First-principles data

Crystal	Space group	Theory	Remark	Direct absorption edge (α = 1 μm⁻¹) [eV]	Theoretical absorption onset relative to the band gap [eV]	Direct absorption edge (α = 10 μm⁻¹) [eV]	Direct optical absorption coefficient α at λ = 589 nm [per μm]	η_max of an ideal 0.5 μm thick solar cell (direct transitions only) [%]
RbTlCu2Br4	I222	r2SCAN+rVV10 shifted to the HSE06 gap	-	4.01	0.29	4.01	0.00	0.0
C10H18Cl2N2O4Zn	C2/c	r2SCAN+rVV10 shifted to the HSE06 gap	-	6.90	0.17	7.09	0.00	0.0
C2H6O6P2Pu	P21/c	r2SCAN+rVV10 shifted to the HSE06 gap	-	3.28	0.07	5.37	0.00	2.0
TlLaS2	R-3m	r2SCAN+rVV10 shifted to the HSE06 gap	-	3.34	0.75	3.86	0.00	1.6
Cs4RbNp3O12	Immm	r2SCAN shifted to the HSE06 gap	-	4.11	1.36	4.54	0.00	0.3
CoRe2O8·4H2O	P-1	r2SCAN+U+rVV10 shifted to the HSE06 gap	-	4.06	0.12	4.79	0.00	0.0
PrSBr	P21/c	r2SCAN+rVV10 shifted to the HSE06 gap	4f levels left out	3.57	0.07	4.18	0.00	1.0
NaRaCuF6	P312	r2SCAN shifted to the HSE06 gap	-	4.22	0.00	4.29	0.00	0.0
AgMoO3F	P2_1/m	r2SCAN shifted to the HSE06 gap	-	3.18	0.04	3.24	0.00	3.0
Cs2SrCu2H6	R-3m	r2SCAN shifted to the HSE06 gap	-	3.01	0.04	3.47	0.00	4.3
RbLiSrCl4	P21/m	r2SCAN+rVV10 shifted to the HSE06 gap	-	6.74	0.32	7.47	0.00	0.0
C17H10ClF4N3	P-1	r2SCAN+rVV10 shifted to the HSE06 gap	-	3.88	0.02	3.88	0.00	0.1